Simulation summary

When Ca8Ga2Si (No. 12) is calculated with r²SCAN, the elastic constant C44 is 28.2 GPa, the elastic constant C55 is 10.8 GPa, the elastic constant C66 is 27.0 GPa, the elastic constant C15 is -8.6 GPa, the elastic constant C25 is 0.9 GPa and the elastic constant C35 is -2.3 GPa.
We ran r²SCAN on Sr2CoGaN (No. 123) and found that its elastic constant C11 is 105 GPa, its elastic constant C12 is 19.9 GPa, its elastic constant C13 is 24.2 GPa, its elastic constant C33 is 215 GPa, its elastic constant C44 is 30.6 GPa and its elastic constant C66 is 17.1 GPa.
When KRaLaWO6 (F-43m) is calculated with r²SCAN, the electron DOS effective mass is 2.1 mₑ, the effective density of states in the conduction band at 300 K is 7.7e+19 cm⁻³, the splitting between the lowest and second-lowest conduction bands is 0.86 eV, the effective mass of a hole (m*h) is 2.9 mₑ, the density of states effective mass of holes is 11 mₑ and the Nv at 300 K is 9e+20 cm⁻³.
When Ag2BiSbTe4 (No. 10) is calculated with r2SCAN+rVV10, the K0 is 56 GPa.
We ran r2SCAN+rVV10 on LaPrI6 (No. 38) and found that its cell volume per atom is 39 Å3/atom.
We ran r2SCAN+U on CsFeMo2O8 (P-3) (at 300 K) and found that its cubic-to-harmonic force ratio in percent at classical thermal displacements is 15.
When CaRuGa4 (No. 51) is calculated with r²SCAN, the E_form is -0.4 eV per atom.
We ran r²SCAN on K2Pd2NpS4 (No. 12) and found that its E_form is -1.2 eV per atom.
When the point defect Se_i in Cu3PSe2S2 (No. 31) (under the most favorable growth conditions for the defect) is calculated with r2SCAN with HSE06 band edges (remark: further charges may be stable), the energy of formation for net charge -2 with the electron chemical potential at the VBM is 5.71 eV.
We ran HSE06+D3 on C3H9ClSn (No. 11) (at 1 gigapascals) and found that its electron effective mass m* is 0.58 mₑ.
When Ta4Nb5V (No. 123) is calculated with r²SCAN, the DOS(EF) is 1.28 per eV per atom.
We ran r²SCAN on Zn4B6O12Te (No. 217) and found that its √⟨u²⟩ per Cartesian component for Zn at 0 K is 0.041 Å, its √⟨u²⟩ per Cartesian component for B at 0 K is 0.049 Å, its √⟨u²⟩ per Cartesian component for O at 0 K is 0.050 Å and its √⟨u²⟩ per Cartesian component for Te at 0 K is 0.035 Å.
When Na2SiS3 (No. 12) is calculated with GGA-PBEsol (remark: doubtful), the directional harmonic mean hole mass ⟨1/mh*⟩⁻¹ is 1.482 mₑ.
When NiRhCuAl (No. 216) is calculated with r²SCAN, the ratio of absorption cross-section to particle volume for a small sphere suspended in water at wavelengths of 400 to 700 nm is 18 μm²/μm³ and the ratio of absorption cross-section to particle volume for a small sphere suspended in water at wavelengths of 700 to 1350 nm is 4.9 μm²/μm³.
When B2 LaIn is calculated with LAK, the average DOS within approximately ±0.4 eV of the Fermi level is 0.593 states/eV per atom.
When HgCl2 (No. 62) is calculated with vdW-DF2, the E_form is -0.7 eV per atom. Measurements on it find a formation enthalpy of -55 kcal/mol (HgCl2 type, 298 K).
We ran r2SCAN + SOC on Cu4MnS4 (No. 121) and found that its magnetocrystalline anisotropy coefficient is -0.052 MJ/m³, its E_MAE is -0.049 meV per magnetic atom and its spin magnetisation is 0.23 T.
We ran HSE06 + SOC on p-type conduction in β-BaZn2As2 (No. 139) and found that its thermopower at 300 K for a doping level of 1e+18 cm⁻³ is 350 μV/K, its thermopower at 300 K for a doping level of 1e+19 cm⁻³ is 171 μV/K, its thermopower at 300 K for a doping level of 1e+20 cm⁻³ is 58 μV/K and its thermopower at 300 K for a doping level of 1e+21 cm⁻³ is 39 μV/K.
When electrons in La6MgGe2S14 (P3) is calculated with HSE06 + SOC, the highest power factor normalised by the relaxation time at 300 K is 7.1 ×10¹⁰ W/(m K² s), the highest power factor normalised by the relaxation time at 600 K is 14 ×10¹⁰ W/(m K² s) and the highest power factor normalised by the relaxation time at 900 K is 18 ×10¹⁰ W/(m K² s).
We ran r²SCAN on Sc2CuGe2 (No. 12) and found that its Sc 3d projected DOS at the Fermi level (states/eV per Sc atom) is 0.81, its Cu 3d projected DOS at the Fermi level (states/eV per Cu atom) is 0.096, its Ge 4s projected DOS at the Fermi level (states/eV per Ge atom) is 0.017 and its Ge 4p projected DOS at the Fermi level (states/eV per Ge atom) is 0.18.
We ran r²SCAN on Ti2Ni4Zn3 (C2/m) and found that its reflectance at 450 nm is 53 %, its reflectance at 550 nm is 56 %, its reflectance at 633 nm is 54 % and its reflectance at 650 nm is 54 %.
We ran r2SCAN+rVV10 on Rb3Sr2NpS6 (No. 12) and found that its Bader volume averaged over Rb sites is 28.4 Å3, its Bader volume averaged over Sr sites is 19.1 Å3, its Bader volume averaged over Np sites is 18.4 Å3 and its Bader volume averaged over S sites is 35.0 Å3.
When the (110) surface of NbMo8 (I4/mmm) (20.0 Å film) is calculated with GGA-PBEsol, the workfunction is 4.6 eV.
We ran HSE on AgCuSn (No. 44) and found that its calculated energy gap is 0.0 eV.